crystal	space group	method	result
C15 Zn2Zr	Fd-3m, #227	PBEsol	cell volume (24 atoms) 385.7 Å³
fluorite-type LuH2	Fm-3m, #225	PBE	cell volume (12 atoms) 126.0 Å³
AlB3N4	P-43m, #215	PBEsol	cell volume (Z = 1) 55.76 Å³
Pd3TiSc2	P2/m, #10	r²SCAN	cell volume (Z = 1) 104.0 Å³
TaWMo2P4	Fmm2	LDA	cell volume (32 atoms) 458.6 Å³
Cu2LiKSe2	C2/m, #12	PBEsol	cell volume 226.9 Å³; number of formula units Z 2; volume per atom 18.91 Å³
Cu6DyNaO8	Pm-3, #200	r²SCANh	cell volume 168.0 Å³; number of atoms in the cell 16
Hg3CdTe4	P-43m, #215	PBEsol	cell volume 276.2 Å³; number of formula units Z 1
Ag6TiZr2Hf3	Cmm2, #35	r²SCAN	cell volume 459.8 Å³; number of atoms in the cell 24
ZnMgF4	Pnc2, #30	r²SCAN	cell volume 132.2 Å³; number of formula units Z 2; volume per atom 11.02 Å³
Pb2SbCl	R-3m, #166	r²SCAN+rVV10	cell volume (hexagonal axes, Z = 3) 374.9 Å³
K4O5S	P2_1/m, #11	r²SCAN+rVV10	cell volume 380.0 Å³; number of formula units Z 2